## GaAlCrF6 [C2]
r2SCAN+U results
number of 3d electrons per chromium atom in filled states: 4.3
centroid of the occupied Cr 3d PDOS (E_VBM = 0): -1.53 eV
number of 2p electrons per fluorine atom in filled states: 5.7
centroid of the occupied F 2p PDOS (E_VBM = 0): -6.04 eV

## Au-Al-Bi compound Au₅Al₂Bi [Immm, No. 71]
r²SCAN results
number of 6p electrons per bismuth atom in filled states: 3.4
DOS-weighted average of E − E_F over occupied Bi 6p states: -3.53 eV

## La-Hf-Pd compound LaHfPd₆ [P4/mmm, No. 123]
r²SCAN results
number of 5d electrons per lanthanum atom in filled states: 2.2
DOS-weighted average of E − E_F over occupied La 5d states: -3.14 eV
number of 4f electrons per lanthanum atom in filled states: 0.3
DOS-weighted average of E − E_F over occupied La 4f states: -2.76 eV
number of 5d electrons per hafnium atom in filled states: 2.7
DOS-weighted average of E − E_F over occupied Hf 5d states: -3.44 eV

## CuFeAlO4 [C2221]
r2SCAN+U results
number of 2p electrons per oxygen atom in filled states: 5.2
centroid of the occupied O 2p PDOS (E_VBM = 0): -3.26 eV

## Sc₆Sn₂Si (scandium tin silicide) [P-62m, No. 189]
r²SCAN results
number of 3d electrons per scandium atom in filled states: 1.9
DOS-weighted average of E − E_F over occupied Sc 3d states: -1.57 eV
number of 5s electrons per tin atom in filled states: 1.4
DOS-weighted average of E − E_F over occupied Sn 5s states: -7.77 eV
number of 5p electrons per tin atom in filled states: 3.5
DOS-weighted average of E − E_F over occupied Sn 5p states: -2.39 eV

## Zr3TiNb3N8 [R-3m]
r²SCAN results
number of 4d electrons per zirconium atom in filled states: 2.3
DOS-weighted average of E − E_F over occupied Zr 4d states: -4.70 eV
number of 3d electrons per titanium atom in filled states: 2.3
DOS-weighted average of E − E_F over occupied Ti 3d states: -4.18 eV
number of 4d electrons per niobium atom in filled states: 3.3
DOS-weighted average of E − E_F over occupied Nb 4d states: -4.34 eV

## La-Ru-Zn compound La₈Ru₂Zn [C2/m, No. 12]
r²SCAN results
number of 3d electrons per zinc atom in filled states: 9.9
DOS-weighted average of E − E_F over occupied Zn 3d states: -7.46 eV

## PbYPuO₆ (lead yttrium plutonium oxide) [P-31c, No. 163]
r2SCAN+U results
number of 6d electrons per plutonium atom in filled states: 1.6
centroid of the occupied Pu 6d PDOS (E_VBM = 0): -3.64 eV
number of 5f electrons per plutonium atom in filled states: 4.7
centroid of the occupied Pu 5f PDOS (E_VBM = 0): -2.24 eV
number of 2p electrons per oxygen atom in filled states: 4.6
centroid of the occupied O 2p PDOS (E_VBM = 0): -2.46 eV

## K₂Ga₂As₂O₇ [P-3m1, No. 164]
r²SCAN results
number of 4s electrons per arsenic atom in filled states: 1.3
centroid of the occupied As 4s PDOS (E_VBM = 0): -6.58 eV
number of 4p electrons per arsenic atom in filled states: 1.7
centroid of the occupied As 4p PDOS (E_VBM = 0): -3.23 eV
number of 2p electrons per oxygen atom in filled states: 5.0
centroid of the occupied O 2p PDOS (E_VBM = 0): -2.37 eV

## (NH₄)₂SO₃·H₂O [P2₁/c, No. 14]
r2SCAN+rVV10 results
number of 2p electrons per oxygen atom in filled states: 5.0
centroid of the occupied O 2p PDOS (E_VBM = 0): -3.32 eV

## La₃FeBr₃ (lanthanum iron bromide) [P2₁/m, No. 11]
r2SCAN+rVV10 results
number of 4p electrons per bromine atom in filled states: 5.3
centroid of the occupied Br 4p PDOS (E_VBM = 0): -5.00 eV

## RbAgCoBr4 [P21/m]
r2SCAN+U+rVV10 results
number of 4p electrons per rubidium atom in filled states: 6.0
centroid of the occupied Rb 4p PDOS (E_VBM = 0): -9.95 eV
number of 4d electrons per silver atom in filled states: 9.9
centroid of the occupied Ag 4d PDOS (E_VBM = 0): -2.00 eV
number of 3d electrons per cobalt atom in filled states: 7.3
centroid of the occupied Co 3d PDOS (E_VBM = 0): -3.55 eV

## Rb₂Mo₃O₉(SeO₃) [P6₃, No. 173]
r²SCAN results
number of 2p electrons per oxygen atom in filled states: 4.8
centroid of the occupied O 2p PDOS (E_VBM = 0): -2.35 eV

## Ni₃SiP [Pmc2₁, No. 26]
r²SCAN results
number of 3d electrons per nickel atom in filled states: 8.9
DOS-weighted average of E − E_F over occupied Ni 3d states: -2.67 eV
number of 3p electrons per silicon atom in filled states: 3.0
DOS-weighted average of E − E_F over occupied Si 3p states: -4.63 eV
number of 3p electrons per phosphorus atom in filled states: 3.6
DOS-weighted average of E − E_F over occupied P 3p states: -4.60 eV

## C6H6BrCdNO3 [P-1]
r2SCAN+rVV10 results
number of 2p electrons per carbon atom in filled states: 2.6
centroid of the occupied C 2p PDOS (E_VBM = 0): -4.72 eV
number of 2p electrons per oxygen atom in filled states: 4.9
centroid of the occupied O 2p PDOS (E_VBM = 0): -3.10 eV
number of 4p electrons per bromine atom in filled states: 5.6
centroid of the occupied Br 4p PDOS (E_VBM = 0): -1.02 eV

## RbTl₂RuF₈ (rubidium thallium ruthenium fluoride) [P2/m, No. 10]
r²SCAN results
number of 4p electrons per rubidium atom in filled states: 6.0
centroid of the occupied Rb 4p PDOS (E_VBM = 0): -8.60 eV
number of 6s electrons per thallium atom in filled states: 1.8
centroid of the occupied Tl 6s PDOS (E_VBM = 0): -2.42 eV
number of 6p electrons per thallium atom in filled states: 0.4
centroid of the occupied Tl 6p PDOS (E_VBM = 0): -2.56 eV